Computed values

According to DFT (LDA), BAl3P3As (Pmm2) has a volume of the unit cell (8 atoms) of 145.9 Å³.
According to DFT-r2SCAN, K1 Li1 O6 P2 (C2/c, no. 15) has a volume of the unit cell of 2242 Å³ and a number of formula units Z of 16.
According to DFT-r2SCAN, TiV2W (F-43m) has a volume of the unit cell (Z = 4) of 239.5 Å³.
At the DFT-PBE level, Mn1 N2 V1 (R3̄m, no. 166) shows a volume of the unit cell (hexagonal axes) of 104.8 Å³ and a number of formula units Z of 3.